Simulation summary

Mo2S3Te, 2D sheet, +3% biaxial strain in its plane
functional: HSE06@PBE
conduction band minimum below the vacuum level: 4.1 eV

cubic Hf2FePt (space group Fm-3m, No. 225)
functional: DFT (r2SCAN)
remark: the magnetic order is undecided
maximum atomic magnetic moment μ_max: 2.03 μB
volume magnetization μ_0M: 0.00 T
Fermi-level spin polarization magnitude: 0.0 %
E(lowest non-FM order) − E(FM): -0.9 meV per magnetic atom

tetragonal Ti2CuGa (space group P4/mmm, No. 123)
functional: vdW-DF
ΔE_f: -0.2 eV/atom

cubic barium chloride
functional: PET-MAD, harmonic (on a structure that the potential relaxed and DFT didn't)
lowest Γ-point optical phonon frequency from a machine-learned potential (negative if imaginary): 129 cm⁻¹
highest zone-centre mode wavenumber from an ML force field neglecting LO/TO splitting: 160 cm⁻¹
MLIP-predicted frequency of the softest cell-doubling mode (negative for an unstable mode): 50 cm⁻¹
MLIP minimum phonon frequency ω_min (negative if imaginary, otherwise 0): 0 cm⁻¹
highest phonon wavenumber calculated with a machine-learning force field: 210 cm⁻¹
average phonon frequency from a machine-learning interatomic potential: 121 cm⁻¹

K2Pd5Se6 (space group P-3m1)
functional: DFT (r2SCAN)
net spin moment: 0.0 Bohr magnetons per atom

tetragonal LaNi2ZnSi (space group I4mm, No. 107)
functional: DFT (r2SCAN)
calculated bandgap: 0.0 eV

ThCr2Si2-type ScCo2Si2
functional: DFT (PBEsol)
cell length a: 3.729 Å
lattice parameter c: 9.531 Å
mass density: 5.487 g cm⁻³
average nearest-neighbor distance: 2.352 Å
average nearest-neighbor distance around Sc (CN = 16): 2.958 Å

orthorhombic bromine trifluoride (space group Cmc21, No. 36)
functional: hybrid DFT (HSE06)
calculated direct band gap: 4.37 eV